Calculated properties

DFT (r2SCAN) gives Sc₃ZrNi₄ (No. 166) a field gradient Vzz (Zr) of 0.49 ×10²¹ V/m², a field gradient's asymmetry (Zr) of 0.00, a quadrupole coupling size (Zr) of 2.10 MHz and a highest NQR line (Zr) of 0.629 MHz.
DFT (r2SCAN) gives ordered BaAu₂In₀.₅Al₁.₅ (No. 115) a field gradient Vzz (Ba) of 3.43 ×10²¹ V/m², a field gradient's asymmetry (Ba) of 0.17, a quadrupole coupling size (Ba) of 19.6 MHz, a highest NQR line (Ba) of 9.83 MHz, a field gradient Vzz (In) of -1.54 ×10²¹ V/m² and a field gradient's asymmetry (In) of 0.00.
DFT (r2SCAN) gives MnPt6Cu (P4/mmm) a field gradient Vzz (Mn) of -0.33 ×10²¹ V/m², a field gradient's asymmetry (Mn) of 0.00, a quadrupole coupling size (Mn) of 2.65 MHz, a highest NQR line (Mn) of 0.794 MHz, a field gradient Vzz (Cu) of 0.39 ×10²¹ V/m² and a field gradient's asymmetry (Cu) of 0.00.
r2SCAN+U predicts that MgZnNiF6 (P-31c) has a field gradient Vzz (F) of -7.84 ×10²¹ V/m² and a field gradient's asymmetry (F) of 0.97.
r2SCAN+U gives TiVO₄ (No. 31) a field gradient Vzz (Ti) of -3.26 ×10²¹ V/m², a field gradient's asymmetry (Ti) of 0.76, a quadrupole coupling size (Ti) of 19.5 MHz, a highest NQR line (Ti) of 3.91 MHz, a field gradient Vzz (V) of 6.27 ×10²¹ V/m² and a field gradient's asymmetry (V) of 0.14.
DFT (r2SCAN) predicts that BaP₆N₁₂H₄ (No. 42) has a field gradient Vzz (Ba) of -13.3 ×10²¹ V/m², a field gradient's asymmetry (Ba) of 0.12, a quadrupole coupling size (Ba) of 75.8 MHz, a highest NQR line (Ba) of 38.0 MHz, a field gradient Vzz (H) of 3.41 ×10²¹ V/m² and a field gradient's asymmetry (H) of 0.17.
r2SCAN+rVV10 predicts that Tl₂ThTe₃ (No. 12) has a field gradient Vzz (Th) of -2.52 ×10²¹ V/m², a field gradient's asymmetry (Th) of 0.28, a quadrupole coupling size (Th) of 190 MHz and a highest NQR line (Th) of 56.0 MHz.
r2SCAN+U+rVV10 predicts that Cs2AgNiCl6 (I4/mmm) has a field gradient Vzz (Cs) of 0.57 ×10²¹ V/m², a field gradient's asymmetry (Cs) of 0.00, a quadrupole coupling size (Cs) of 0.047 MHz, a highest NQR line (Cs) of 0.010 MHz, a field gradient Vzz (Ag) of -4.49 ×10²¹ V/m² and a field gradient's asymmetry (Ag) of 0.00.
DFT (r2SCAN) predicts that LaAuZn₃ (No. 107) has a field gradient Vzz (La) of 8.20 ×10²¹ V/m², a field gradient's asymmetry (La) of 0.00, a quadrupole coupling size (La) of 40.8 MHz and a highest NQR line (La) of 8.75 MHz.
r2SCAN+rVV10 predicts that CsBi₃Se₅ (No. 62) has a field gradient Vzz (Cs) of 9.47 ×10²¹ V/m², a field gradient's asymmetry (Cs) of 0.52, a quadrupole coupling size (Cs) of 0.786 MHz and a highest NQR line (Cs) of 0.164 MHz.
DFT (r2SCAN) gives Zr₃AuP (No. 63) a field gradient Vzz (P) of -0.69 ×10²¹ V/m² and a field gradient's asymmetry (P) of 0.42.
DFT (r2SCAN) gives CaYPt₂ (No. 38) a field gradient Vzz (Ca) of -0.19 ×10²¹ V/m², a field gradient's asymmetry (Ca) of 0.88, a quadrupole coupling size (Ca) of 0.191 MHz, a highest NQR line (Ca) of 0.038 MHz, a field gradient Vzz (Y) of -2.01 ×10²¹ V/m² and a field gradient's asymmetry (Y) of 0.33.
r2SCAN+rVV10 predicts that Rb₂NaVSe₄ (No. 70) has a field gradient Vzz (Rb) of 3.01 ×10²¹ V/m², a field gradient's asymmetry (Rb) of 0.58, a quadrupole coupling size (Rb) of 9.71 MHz, a highest NQR line (Rb) of 5.12 MHz, a field gradient Vzz (Na) of -1.13 ×10²¹ V/m² and a field gradient's asymmetry (Na) of 0.13.
DFT (r2SCAN) gives BaIrIn₅ (No. 123) a field gradient Vzz (Ba) of 2.32 ×10²¹ V/m², a field gradient's asymmetry (Ba) of 0.00, a quadrupole coupling size (Ba) of 13.2 MHz and a highest NQR line (Ba) of 6.62 MHz.
DFT (r2SCAN) predicts that Mg₃NiIn₃Ge₂ (No. 189) has a field gradient Vzz (Mg) of -0.60 ×10²¹ V/m², a field gradient's asymmetry (Mg) of 0.24, a quadrupole coupling size (Mg) of 2.90 MHz, a highest NQR line (Mg) of 0.861 MHz, a field gradient Vzz (Ni) of 2.72 ×10²¹ V/m² and a field gradient's asymmetry (Ni) of 0.00.
DFT (r2SCAN) predicts that Ca₂Ir₃Al₉ (No. 63) has a field gradient Vzz (Ca) of -0.59 ×10²¹ V/m², a field gradient's asymmetry (Ca) of 0.68, a quadrupole coupling size (Ca) of 0.581 MHz and a highest NQR line (Ca) of 0.119 MHz.
DFT (r2SCAN) predicts that ThFe2Si2 (I4/mmm) has a field gradient Vzz (Si) of 2.82 ×10²¹ V/m² and a field gradient's asymmetry (Si) of 0.21.
DFT (r2SCAN) gives BaMg₇Al₅ (No. 44) a field gradient Vzz (Ba) of -1.65 ×10²¹ V/m², a field gradient's asymmetry (Ba) of 0.91, a quadrupole coupling size (Ba) of 9.43 MHz and a highest NQR line (Ba) of 5.32 MHz.
DFT (r2SCAN) gives ordered SrGe₀.₅Si₀.₅ (No. 38) a field gradient Vzz (Ge) of -10.8 ×10²¹ V/m², a field gradient's asymmetry (Ge) of 0.74, a quadrupole coupling size (Ge) of 51.1 MHz, a highest NQR line (Ge) of 8.13 MHz, a field gradient Vzz (Si) of -4.37 ×10²¹ V/m² and a field gradient's asymmetry (Si) of 0.81.
DFT (r2SCAN) gives La₄Pt₂In (No. 55) a field gradient Vzz (In) of -9.61 ×10²¹ V/m², a quadrupole coupling size (In) of 179 MHz and a highest NQR line (In) of 29.6 MHz.
DFT (r2SCAN) predicts that Sc₃Co₇Ga₂ (No. 166) has a field gradient Vzz (Ga) of -8.26 ×10²¹ V/m², a field gradient's asymmetry (Ga) of 0.00, a quadrupole coupling size (Ga) of 34.2 MHz and a highest NQR line (Ga) of 17.1 MHz.
DFT (r2SCAN) gives CsPaV2O8 (P-3m1) a field gradient Vzz (V) of -2.43 ×10²¹ V/m², a field gradient's asymmetry (V) of 0.00, a quadrupole coupling size (V) of 3.06 MHz and a highest NQR line (V) of 0.656 MHz.
DFT (r2SCAN) predicts that YAgAl (No. 62) has a field gradient Vzz (Y) of -2.89 ×10²¹ V/m², a field gradient's asymmetry (Y) of 0.81, a field gradient Vzz (Ag) of 5.77 ×10²¹ V/m², a field gradient's asymmetry (Ag) of 0.20, a field gradient Vzz (Al) of 2.02 ×10²¹ V/m² and a field gradient's asymmetry (Al) of 0.08.
DFT (r2SCAN) predicts that Ir3Zn (I4/mmm) has a field gradient Vzz (Zn) of 0.42 ×10²¹ V/m², a field gradient's asymmetry (Zn) of 0.00, a quadrupole coupling size (Zn) of 1.24 MHz and a highest NQR line (Zn) of 0.371 MHz.
DFT (r2SCAN) predicts that ordered La₃Mg₁.₅Zn₀.₅ (No. 11) has a field gradient Vzz (Zn) of 0.96 ×10²¹ V/m², a field gradient's asymmetry (Zn) of 0.08, a quadrupole coupling size (Zn) of 2.83 MHz and a highest NQR line (Zn) of 0.847 MHz.
r2SCAN+rVV10 predicts that CuGa₂AsTe₂ (No. 119) has a field gradient Vzz (Te) of -31.2 ×10²¹ V/m² and a field gradient's asymmetry (Te) of 0.48.
DFT (r2SCAN) gives BaZnIn₂Sn (No. 44) a field gradient Vzz (Ba) of 2.45 ×10²¹ V/m², a field gradient's asymmetry (Ba) of 0.09, a quadrupole coupling size (Ba) of 14.0 MHz, a highest NQR line (Ba) of 7.01 MHz, a field gradient Vzz (Zn) of -1.49 ×10²¹ V/m² and a field gradient's asymmetry (Zn) of 0.42.
r2SCAN+rVV10 predicts that InUI6 (C2/m) has a field gradient Vzz (In) of 6.22 ×10²¹ V/m², a field gradient's asymmetry (In) of 0.20, a quadrupole coupling size (In) of 116 MHz and a highest NQR line (In) of 19.3 MHz.
DFT (r2SCAN) gives Ta₂NiRh (No. 139) a field gradient Vzz (Ta) of -1.87 ×10²¹ V/m², a field gradient's asymmetry (Ta) of 0.00, a quadrupole coupling size (Ta) of 144 MHz, a highest NQR line (Ta) of 30.8 MHz, a field gradient Vzz (Ni) of -1.48 ×10²¹ V/m² and a field gradient's asymmetry (Ni) of 0.00.
DFT (r2SCAN) gives TlPdPu2S4 (Cmcm) a field gradient Vzz (Tl) of 6.31 ×10²¹ V/m² and a field gradient's asymmetry (Tl) of 0.40.
DFT (r2SCAN) predicts that Zr₂WIn (No. 123) has a field gradient Vzz (Zr) of 2.40 ×10²¹ V/m², a field gradient's asymmetry (Zr) of 0.00, a quadrupole coupling size (Zr) of 10.2 MHz, a highest NQR line (Zr) of 3.07 MHz, a field gradient Vzz (W) of 22.4 ×10²¹ V/m² and a field gradient's asymmetry (W) of 0.00.
DFT (r2SCAN) gives Ni₂RhZn₂ (No. 12) a field gradient Vzz (Zn) of 2.66 ×10²¹ V/m², a field gradient's asymmetry (Zn) of 0.35, a quadrupole coupling size (Zn) of 7.85 MHz and a highest NQR line (Zn) of 2.30 MHz.